{"compound": "LaFeAl4Ge2", "space_group": "R-3m", "method": "PBEsol", "volume of the unit cell (hexagonal axes, Z = 3) [Å³]": 460.0}
{"compound": "Lu3O4I", "space_group": "P4/mmm", "method": "PBEsol", "unit-cell volume [Å³]": 133.2, "number of atoms in the cell": 8}
{"compound": "HfIr2B2C", "space_group": "I4/mmm", "method": "r2SCAN", "unit cell volume [Å³]": 143.2, "number of atoms in the cell": 12, "volume per atom [Å³]": 11.93}
{"compound": "Tl2ZrF6", "space_group": "Fm-3m", "method": "r2SCAN+rVV10", "unit cell volume [Å³]": 640.1, "number of formula units Z": 4}
{"compound": "PtS2 (platinum(IV) sulfide)", "space_group": "P-3m1", "method": "LDA", "conventional cell volume (3 atoms) [Å³]": 49.62, "volume per atom [Å³]": 16.54}
{"compound": "Sr3Bi2", "space_group": "R-3", "method": "PBEsol", "conventional cell volume (hexagonal axes) [Å³]": 1751, "number of formula units Z": 9}
{"compound": "Sr3PbHf4Ge4O20", "space_group": "P-1", "method": "r2SCAN", "conventional cell volume [Å³]": 898.6, "number of formula units Z": 2, "volume per atom [Å³]": 14.04}
{"compound": "BaMnGe", "space_group": "P4/nmm", "method": "PBEsol", "remark": "doubtful: it relaxed to a cell whose proportions differ from the given one's by over 8%", "unit-cell volume (6 atoms) [Å³]": 162.6}